{"compound": "C9H8O2S", "space_group": "#4", "method": "r2SCAN+rVV10", "effective mass of electrons [m_0]": 3.70}
{"compound": "Ca3CoRhO6", "space_group": "#167", "method": "r2SCAN", "mean atomic volume [A^3/atom]": 11.8}
{"compound": "Fe2WO6", "space_group": "#60", "system": "evaluated at temperature T = 600 K", "method": "r2SCAN+U", "median free path of the heat carriers [nm]": 16, "median group velocity vg of the heat carriers [km s⁻¹]": 3.0, "median phonon scattering time for heat-carrying modes [ps]": 3.6}
{"compound": "HoAl3(BO3)4", "space_group": "R32", "system": "O vacancy, site 18f at 0.03 0.22 0.19, in the growth that favours it most", "method": "r2SCAN with HSE06 band edges", "remark": "further charges may be stable", "E_form (EF at midgap) [eV]": 1.96}